{"formula": "orthorhombic RbBePO4 (rubidium beryllium phosphate)", "sg": "Pna21, No. 33", "xc": "r2SCAN meta-GGA", "magnetic moment [μB/formula unit]": 0.00}
{"formula": "AgPH2S", "sg": "P2", "xc": "r2SCANh", "magnetic moment [μB/formula unit]": 0.00}